Simulation summary

Na2LiScSb2 [P-4m2] by r2SCAN => magnetic moment 0.00 μB per formula unit
CoBeP [Pnma] by r2SCAN => magnetic moment 0.2 μB per formula unit
NTi2Y [Cmmm] by r2SCAN => magnetic moment 0.00 μB per formula unit
GeMnNi2 [Cmcm] by r2SCAN => magnetic moment 4.3 μB per formula unit